First-principles data

Q: What does r²SCAN give for a (0001)-oriented hexagonal V2GeC surface in P6_3/mmc, No. 194 (V termination above C)?
A: The workfunction is 4.65 eV.

Task: estimate the PBEsol result for the (001) surface of HfB in Cmcm (11.2 Å film).
Answer: workfunction 3.35 eV

Q: What does r²SCAN give for a (0 0 1)-oriented tetragonal intermetallic Zr2Pt2GaBi surface in I-42d, No. 122 (2 Pt termination above Zr2GaBi)?
A: The workfunction is 4.20 eV.

Q: What does r²SCAN give for the (001) surface of Ba7GaBi2O2 in I4/mmm (14.4 Å film)?
A: The workfunction is 2.51 eV.

Q: What does HSE06 give for the (1 1 0) facet of orthorhombic barium oxide (Ba3O) in Cmme, No. 67 (9.0 Å film)?
A: The workfunction is 2.12 eV.

Q: What does optPBE-vdW give for a (11-20)-oriented film of intermetallic NbRuCo (about 8 Å thick, with Cu for the outermost Co)?
A: The workfunction is 5.02 eV.

Task: estimate the LDA result for a (1 1 0)-oriented tetragonal intermetallic Y4ZnAl3 surface in P4/mmm, No. 123 (7.5 Å film).
Answer: workfunction 3.29 eV

Task: estimate the r²SCAN result for a (10-10)-oriented hexagonal intermetallic Sc2In surface in P6_3/mmc, No. 194 (ScIn termination above 2 Sc).
Answer: workfunction 3.78 eV

Q: What does r²SCAN give for a (10-11)-oriented NiAs-type vanadium monophosphide surface (P termination above V)?
A: The workfunction is 4.98 eV.

Q: What does r²SCAN+D3(BJ)+SOC give for the (110) surface of MgZrPtPd in F-43m (13.7 Å film)?
A: The workfunction is 3.96 eV.

Q: What does r²SCAN give for the (101) surface of Ta4GaB in P4/nbm?
A: The workfunction is 4.04 eV.

Q: What does r²SCAN give for Cs at the K position (Cs(K)) in a sheet of KOsOCl4 (1 in 4)?
A: The workfunction is 6.76 eV.

Task: estimate the LDA result for a (11-20)-oriented rhombohedral Bi2SbTe surface in R-3m, No. 166 (11.5 Å film) (remark: doubtful).
Answer: workfunction 4.56 eV

Q: What does r²SCAN+rVV10 give for the (1 1 0) facet of tetragonal titanium copper antimonide (Ti2CuSb3) in P-4m2, No. 115?
A: The workfunction is 4.71 eV.

Q: What does r²SCAN give for a (10-10)-oriented hexagonal ordered Mn2Ga0.5Al0.5C surface in P-6m2, No. 187 (Ga (out of Mn2Ga) termination above 2 Mn (out of Mn2Al) and 2 C)?
A: The workfunction is 4.36 eV.

Task: estimate the r²SCAN result for the (1 1 1) facet of orthorhombic titanium molybdenum boride (TiMoB) in Cmcm, No. 63.
Answer: workfunction 4.50 eV

Q: What does r²SCAN give for the (1 1 1) facet of cubic yttrium rhodium carbide (YRh3C) in Pm-3m, No. 221 (C termination above YRh3)?
A: The workfunction is 4.32 eV.

Task: estimate the r²SCAN result for a (0 1 0)-oriented orthorhombic ordered Zr0.5Ti0.5CrSn0.5Ge0.5 surface in Pmc2_1, No. 26.
Answer: workfunction 3.99 eV

Q: What does PBEsol give for a (1 1 0)-oriented cubic intermetallic LiRuAl2 surface in Fm-3m, No. 225?
A: The workfunction is 4.31 eV.

Task: estimate the HISS result for a (10-10)-oriented hexagonal intermetallic Y3Rh2NiIn3 surface in P-62m, No. 189 (19.3 Å film).
Answer: workfunction 3.26 eV

Q: What does r²SCAN give for a (10-10)-oriented hexagonal intermetallic Y3Mg3PdGa2 surface in P-62m, No. 189 (Mg termination above YMgPd)?
A: The workfunction is 3.52 eV.

Q: What does r²SCAN give for the (131) surface of CaPdPt2O6 in Cmmm (ending in O over PdPt)?
A: The workfunction is 4.83 eV.

Q: What does r²SCAN give for the (0 1 0) facet of monoclinic palladium telluride (Pd5Te2) in C2/m, No. 12?
A: The workfunction is 4.78 eV.

Q: What does r²SCAN give for the (001) surface of NdNi2Si2 in I4/mmm (ending in half a plane of Nd over Si)?
A: The workfunction is 2.39 eV.